At the SevenNet-0 (machine-learned potential) level, tetragonal Ni2CrCa5O8 (space group P4/mmm, no. 123) shows a B_0 of 129 GPa.